Calculated properties

| Formula | Symmetry | Functional | Hyperbolic spectral bandwidth Δ(ħω) [eV] | Average interband ε₂ between 800 and 2500 nm |
|---|---|---|---|---|
| Sr2Cu3ZnAl4 | P-4m2 | r2SCAN | 0.00 | 29 |
| Nb2CSe | P6_3/mmc | r2SCAN | 0.00 | 34 |
| La8Ge3PTe4 | R-3m | r2SCAN+rVV10 | 0.00 | 6.5 |
| SrZn2Al4 | Cmmm | r2SCAN | 0.00 | 42 |
| Sc4PtAl3 | P4/mmm | r2SCAN | 0.00 | 28 |
| Mo5NiRh6 | Immm | r2SCAN | 0.00 | 86 |
| CaLaRh2 | P4/mmm | r2SCAN | 0.00 | 29 |
| DyPdGa | Pnma | r2SCAN | 0.00 | 43 |
| Zn2Ga2Al3 | P-1 | r2SCAN | 0.00 | 63 |
| Lu2CTe | P6_3/mmc | r2SCAN | 0.03 | 4.4 |
| Ca2Cu3Ga5 | P-4m2 | r2SCAN | 0.00 | 35 |
| SrAu2SnGe | P4/nmm | r2SCAN | 0.00 | 23 |